{"compound": "C4H7N3O5S", "space_group": "Cc", "method": "r2SCAN+rVV10 shifted to the HSE06 gap", "photon energy at which the direct absorption coefficient reaches 1 μm⁻¹ [eV]": 4.82, "calculated absorption onset energy minus bandgap [eV]": 0.02, "photon energy at which the direct absorption coefficient reaches 10 μm⁻¹ [eV]": 4.82, "α_direct at λ = 589 nm [per μm]": 0.00, "maximum theoretical PV efficiency for a 0.5-micrometer-thick absorber (direct absorption only) [%]": 0.0}
{"compound": "K3Ce(PO4)2", "space_group": "P21/m", "method": "r2SCAN+U shifted to the HSE06 gap", "photon energy at which the direct absorption coefficient reaches 1 μm⁻¹ [eV]": 6.68, "calculated absorption onset energy minus bandgap [eV]": 1.85, "photon energy at which the direct absorption coefficient reaches 10 μm⁻¹ [eV]": 7.93, "α_direct at λ = 589 nm [per μm]": 0.00, "maximum theoretical PV efficiency for a 0.5-micrometer-thick absorber (direct absorption only) [%]": 0.0}
{"compound": "monoclinic K2H2Po", "space_group": "C2/c, #15", "method": "r2SCAN+rVV10 shifted to the HSE06 gap", "photon energy at which the direct absorption coefficient reaches 1 μm⁻¹ [eV]": 3.68, "calculated absorption onset energy minus bandgap [eV]": 0.03, "photon energy at which the direct absorption coefficient reaches 10 μm⁻¹ [eV]": 3.76, "α_direct at λ = 589 nm [per μm]": 0.00, "maximum theoretical PV efficiency for a 0.5-micrometer-thick absorber (direct absorption only) [%]": 0.6}
{"compound": "monoclinic K3PrTm2Se6", "space_group": "C2/m, #12", "method": "r2SCAN+rVV10 shifted to the HSE06 gap", "remark": "4f levels left out", "photon energy at which the direct absorption coefficient reaches 1 μm⁻¹ [eV]": 3.44, "calculated absorption onset energy minus bandgap [eV]": 0.74, "photon energy at which the direct absorption coefficient reaches 10 μm⁻¹ [eV]": 3.59, "α_direct at λ = 589 nm [per μm]": 0.00, "maximum theoretical PV efficiency for a 0.5-micrometer-thick absorber (direct absorption only) [%]": 1.3}
{"compound": "monoclinic Ba2YNpO6", "space_group": "C2/m, #12", "method": "r2SCAN shifted to the HSE06 gap", "photon energy at which the direct absorption coefficient reaches 1 μm⁻¹ [eV]": 4.62, "calculated absorption onset energy minus bandgap [eV]": 1.53, "photon energy at which the direct absorption coefficient reaches 10 μm⁻¹ [eV]": 5.63, "α_direct at λ = 589 nm [per μm]": 0.00, "maximum theoretical PV efficiency for a 0.5-micrometer-thick absorber (direct absorption only) [%]": 0.8}
{"compound": "monoclinic BaNbF7", "space_group": "P2_1/m, #11", "method": "r2SCAN shifted to the HSE06 gap", "photon energy at which the direct absorption coefficient reaches 1 μm⁻¹ [eV]": 7.08, "calculated absorption onset energy minus bandgap [eV]": 0.12, "photon energy at which the direct absorption coefficient reaches 10 μm⁻¹ [eV]": 7.60, "α_direct at λ = 589 nm [per μm]": 0.00, "maximum theoretical PV efficiency for a 0.5-micrometer-thick absorber (direct absorption only) [%]": 0.0}
{"compound": "triclinic Cs3Ga3V4O16", "space_group": "P-1, #2", "method": "r2SCAN shifted to the HSE06 gap", "photon energy at which the direct absorption coefficient reaches 1 μm⁻¹ [eV]": 4.48, "calculated absorption onset energy minus bandgap [eV]": 0.08, "photon energy at which the direct absorption coefficient reaches 10 μm⁻¹ [eV]": 5.06, "α_direct at λ = 589 nm [per μm]": 0.00, "maximum theoretical PV efficiency for a 0.5-micrometer-thick absorber (direct absorption only) [%]": 0.0}
{"compound": "PbGaBrCl2", "space_group": "P21/m", "method": "r2SCAN+rVV10 shifted to the HSE06 gap", "photon energy at which the direct absorption coefficient reaches 1 μm⁻¹ [eV]": 4.02, "calculated absorption onset energy minus bandgap [eV]": 0.33, "photon energy at which the direct absorption coefficient reaches 10 μm⁻¹ [eV]": 4.39, "α_direct at λ = 589 nm [per μm]": 0.00, "maximum theoretical PV efficiency for a 0.5-micrometer-thick absorber (direct absorption only) [%]": 0.1}
{"compound": "monoclinic calcium magnesium metasilicate (CaMgSi2O6)", "space_group": "C2/c, #15", "method": "r2SCAN shifted to the HSE06 gap", "photon energy at which the direct absorption coefficient reaches 1 μm⁻¹ [eV]": 7.05, "calculated absorption onset energy minus bandgap [eV]": 0.68, "photon energy at which the direct absorption coefficient reaches 10 μm⁻¹ [eV]": 8.22, "α_direct at λ = 589 nm [per μm]": 0.00, "maximum theoretical PV efficiency for a 0.5-micrometer-thick absorber (direct absorption only) [%]": 0.0}
{"compound": "monoclinic C7H4N2O2Se", "space_group": "P2_1, #4", "method": "r2SCAN+rVV10 shifted to the HSE06 gap", "photon energy at which the direct absorption coefficient reaches 1 μm⁻¹ [eV]": 2.96, "calculated absorption onset energy minus bandgap [eV]": 0.00, "photon energy at which the direct absorption coefficient reaches 10 μm⁻¹ [eV]": 3.05, "α_direct at λ = 589 nm [per μm]": 0.00, "maximum theoretical PV efficiency for a 0.5-micrometer-thick absorber (direct absorption only) [%]": 5.0}
{"compound": "LiNiCoF6", "space_group": "P42nm", "method": "r2SCAN+U shifted to the HSE06 gap", "photon energy at which the direct absorption coefficient reaches 1 μm⁻¹ [eV]": 3.08, "calculated absorption onset energy minus bandgap [eV]": 0.04, "photon energy at which the direct absorption coefficient reaches 10 μm⁻¹ [eV]": 3.55, "α_direct at λ = 589 nm [per μm]": 0.00, "maximum theoretical PV efficiency for a 0.5-micrometer-thick absorber (direct absorption only) [%]": 3.6}
{"compound": "triclinic C6H6N4O3Pb", "space_group": "P-1, #2", "method": "r2SCAN+rVV10 shifted to the HSE06 gap", "photon energy at which the direct absorption coefficient reaches 1 μm⁻¹ [eV]": 3.65, "calculated absorption onset energy minus bandgap [eV]": 0.06, "photon energy at which the direct absorption coefficient reaches 10 μm⁻¹ [eV]": 4.58, "α_direct at λ = 589 nm [per μm]": 0.00, "maximum theoretical PV efficiency for a 0.5-micrometer-thick absorber (direct absorption only) [%]": 0.6}
{"compound": "monoclinic C2H9GaN2", "space_group": "Cc, #9", "method": "r2SCAN+rVV10 shifted to the HSE06 gap", "photon energy at which the direct absorption coefficient reaches 1 μm⁻¹ [eV]": 5.69, "calculated absorption onset energy minus bandgap [eV]": 0.40, "photon energy at which the direct absorption coefficient reaches 10 μm⁻¹ [eV]": 6.74, "α_direct at λ = 589 nm [per μm]": 0.00, "maximum theoretical PV efficiency for a 0.5-micrometer-thick absorber (direct absorption only) [%]": 0.0}
{"compound": "monoclinic C10H18N2O6Zn2", "space_group": "P2_1/c, #14", "method": "r2SCAN+rVV10 shifted to the HSE06 gap", "photon energy at which the direct absorption coefficient reaches 1 μm⁻¹ [eV]": 6.46, "calculated absorption onset energy minus bandgap [eV]": 0.06, "photon energy at which the direct absorption coefficient reaches 10 μm⁻¹ [eV]": 6.72, "α_direct at λ = 589 nm [per μm]": 0.00, "maximum theoretical PV efficiency for a 0.5-micrometer-thick absorber (direct absorption only) [%]": 0.0}
{"compound": "monoclinic KPaTiO5", "space_group": "C2/c, #15", "method": "r2SCAN shifted to the HSE06 gap", "photon energy at which the direct absorption coefficient reaches 1 μm⁻¹ [eV]": 5.48, "calculated absorption onset energy minus bandgap [eV]": 0.28, "photon energy at which the direct absorption coefficient reaches 10 μm⁻¹ [eV]": 5.81, "α_direct at λ = 589 nm [per μm]": 0.00, "maximum theoretical PV efficiency for a 0.5-micrometer-thick absorber (direct absorption only) [%]": 0.0}
{"compound": "boralsilite (Al16Si2B6O37)", "method": "r2SCAN shifted to the HSE06 gap", "photon energy at which the direct absorption coefficient reaches 1 μm⁻¹ [eV]": 7.65, "calculated absorption onset energy minus bandgap [eV]": 1.35, "photon energy at which the direct absorption coefficient reaches 10 μm⁻¹ [eV]": 8.88, "α_direct at λ = 589 nm [per μm]": 0.00, "maximum theoretical PV efficiency for a 0.5-micrometer-thick absorber (direct absorption only) [%]": 0.0}
{"compound": "monoclinic C8H12Cl3N5Os", "space_group": "C2/c, #15", "method": "r2SCAN+rVV10 shifted to the HSE06 gap", "photon energy at which the direct absorption coefficient reaches 1 μm⁻¹ [eV]": 3.32, "calculated absorption onset energy minus bandgap [eV]": 0.03, "α_direct at λ = 589 nm [per μm]": 0.00, "maximum theoretical PV efficiency for a 0.5-micrometer-thick absorber (direct absorption only) [%]": 1.7}
{"compound": "trigonal KCaInCl6", "space_group": "P-31c, #163", "method": "r2SCAN+rVV10 shifted to the HSE06 gap", "photon energy at which the direct absorption coefficient reaches 1 μm⁻¹ [eV]": 5.46, "calculated absorption onset energy minus bandgap [eV]": 0.10, "photon energy at which the direct absorption coefficient reaches 10 μm⁻¹ [eV]": 5.69, "α_direct at λ = 589 nm [per μm]": 0.00, "maximum theoretical PV efficiency for a 0.5-micrometer-thick absorber (direct absorption only) [%]": 0.0}
{"compound": "K4Ta2O7", "space_group": "C2/m", "method": "r2SCAN shifted to the HSE06 gap", "photon energy at which the direct absorption coefficient reaches 1 μm⁻¹ [eV]": 5.99, "calculated absorption onset energy minus bandgap [eV]": 0.66, "photon energy at which the direct absorption coefficient reaches 10 μm⁻¹ [eV]": 6.59, "α_direct at λ = 589 nm [per μm]": 0.00, "maximum theoretical PV efficiency for a 0.5-micrometer-thick absorber (direct absorption only) [%]": 0.0}
{"compound": "RbLi2InCl6", "space_group": "R-3", "method": "r2SCAN+rVV10 shifted to the HSE06 gap", "photon energy at which the direct absorption coefficient reaches 1 μm⁻¹ [eV]": 5.48, "calculated absorption onset energy minus bandgap [eV]": 0.06, "photon energy at which the direct absorption coefficient reaches 10 μm⁻¹ [eV]": 5.71, "α_direct at λ = 589 nm [per μm]": 0.00, "maximum theoretical PV efficiency for a 0.5-micrometer-thick absorber (direct absorption only) [%]": 0.0}
{"compound": "monoclinic SbBrO2F6", "space_group": "P2/c, #13", "method": "r2SCAN+rVV10 shifted to the HSE06 gap", "photon energy at which the direct absorption coefficient reaches 1 μm⁻¹ [eV]": 3.78, "calculated absorption onset energy minus bandgap [eV]": 0.03, "photon energy at which the direct absorption coefficient reaches 10 μm⁻¹ [eV]": 4.23, "α_direct at λ = 589 nm [per μm]": 0.00, "maximum theoretical PV efficiency for a 0.5-micrometer-thick absorber (direct absorption only) [%]": 0.3}
{"compound": "SrMnBr4", "space_group": "Cccm", "method": "r2SCAN+U+rVV10 shifted to the HSE06 gap", "photon energy at which the direct absorption coefficient reaches 1 μm⁻¹ [eV]": 5.10, "calculated absorption onset energy minus bandgap [eV]": 0.49, "photon energy at which the direct absorption coefficient reaches 10 μm⁻¹ [eV]": 5.66, "α_direct at λ = 589 nm [per μm]": 0.00, "maximum theoretical PV efficiency for a 0.5-micrometer-thick absorber (direct absorption only) [%]": 0.0}
{"compound": "orthorhombic carbonyl diazide (CON6)", "space_group": "Pnma, #62", "method": "r2SCAN+rVV10 shifted to the HSE06 gap", "photon energy at which the direct absorption coefficient reaches 1 μm⁻¹ [eV]": 4.99, "calculated absorption onset energy minus bandgap [eV]": 0.05, "photon energy at which the direct absorption coefficient reaches 10 μm⁻¹ [eV]": 5.04, "α_direct at λ = 589 nm [per μm]": 0.00, "maximum theoretical PV efficiency for a 0.5-micrometer-thick absorber (direct absorption only) [%]": 0.0}
{"compound": "rhombohedral LiSrSeCl", "space_group": "R-3m, #166", "method": "r2SCAN+rVV10 shifted to the HSE06 gap", "photon energy at which the direct absorption coefficient reaches 1 μm⁻¹ [eV]": 4.57, "calculated absorption onset energy minus bandgap [eV]": 0.16, "photon energy at which the direct absorption coefficient reaches 10 μm⁻¹ [eV]": 5.00, "α_direct at λ = 589 nm [per μm]": 0.00, "maximum theoretical PV efficiency for a 0.5-micrometer-thick absorber (direct absorption only) [%]": 0.0}
{"compound": "monoclinic PbFeF5", "space_group": "C2/c, #15", "method": "r2SCAN+U shifted to the HSE06 gap", "photon energy at which the direct absorption coefficient reaches 1 μm⁻¹ [eV]": 3.95, "calculated absorption onset energy minus bandgap [eV]": 0.03, "photon energy at which the direct absorption coefficient reaches 10 μm⁻¹ [eV]": 5.32, "α_direct at λ = 589 nm [per μm]": 0.00, "maximum theoretical PV efficiency for a 0.5-micrometer-thick absorber (direct absorption only) [%]": 0.0}
{"compound": "monoclinic Sc(O2)(PO4)", "space_group": "P2_1/c, #14", "method": "r2SCAN shifted to the HSE06 gap", "photon energy at which the direct absorption coefficient reaches 1 μm⁻¹ [eV]": 4.57, "calculated absorption onset energy minus bandgap [eV]": 0.04, "photon energy at which the direct absorption coefficient reaches 10 μm⁻¹ [eV]": 4.77, "α_direct at λ = 589 nm [per μm]": 0.00, "maximum theoretical PV efficiency for a 0.5-micrometer-thick absorber (direct absorption only) [%]": 0.0}
{"compound": "monoclinic Rb2Ag3Cl5", "space_group": "C2/m, #12", "method": "r2SCAN+rVV10 shifted to the HSE06 gap", "photon energy at which the direct absorption coefficient reaches 1 μm⁻¹ [eV]": 3.68, "calculated absorption onset energy minus bandgap [eV]": 0.34, "photon energy at which the direct absorption coefficient reaches 10 μm⁻¹ [eV]": 5.29, "α_direct at λ = 589 nm [per μm]": 0.00, "maximum theoretical PV efficiency for a 0.5-micrometer-thick absorber (direct absorption only) [%]": 0.6}
{"compound": "trigonal CsYSnCl6", "space_group": "P312, #149", "method": "r2SCAN+rVV10 shifted to the HSE06 gap", "photon energy at which the direct absorption coefficient reaches 1 μm⁻¹ [eV]": 4.82, "calculated absorption onset energy minus bandgap [eV]": 0.00, "photon energy at which the direct absorption coefficient reaches 10 μm⁻¹ [eV]": 4.87, "α_direct at λ = 589 nm [per μm]": 0.00, "maximum theoretical PV efficiency for a 0.5-micrometer-thick absorber (direct absorption only) [%]": 0.0}
{"compound": "monoclinic potassium fluorozirconate (K2ZrF6)", "space_group": "C2/c, #15", "method": "r2SCAN shifted to the HSE06 gap", "photon energy at which the direct absorption coefficient reaches 1 μm⁻¹ [eV]": 8.40, "calculated absorption onset energy minus bandgap [eV]": 0.40, "photon energy at which the direct absorption coefficient reaches 10 μm⁻¹ [eV]": 8.75, "α_direct at λ = 589 nm [per μm]": 0.00, "maximum theoretical PV efficiency for a 0.5-micrometer-thick absorber (direct absorption only) [%]": 0.0}
{"compound": "K2PrCl5", "space_group": "Pnma", "method": "r2SCAN+rVV10 shifted to the HSE06 gap", "remark": "4f levels left out", "photon energy at which the direct absorption coefficient reaches 1 μm⁻¹ [eV]": 6.25, "calculated absorption onset energy minus bandgap [eV]": 0.19, "photon energy at which the direct absorption coefficient reaches 10 μm⁻¹ [eV]": 6.34, "α_direct at λ = 589 nm [per μm]": 0.00, "maximum theoretical PV efficiency for a 0.5-micrometer-thick absorber (direct absorption only) [%]": 0.0}
{"compound": "Pr2Be2GeO7", "space_group": "P-421m", "method": "r2SCAN shifted to the HSE06 gap", "remark": "4f levels left out", "photon energy at which the direct absorption coefficient reaches 1 μm⁻¹ [eV]": 6.28, "calculated absorption onset energy minus bandgap [eV]": 0.19, "photon energy at which the direct absorption coefficient reaches 10 μm⁻¹ [eV]": 6.80, "α_direct at λ = 589 nm [per μm]": 0.00, "maximum theoretical PV efficiency for a 0.5-micrometer-thick absorber (direct absorption only) [%]": 0.0}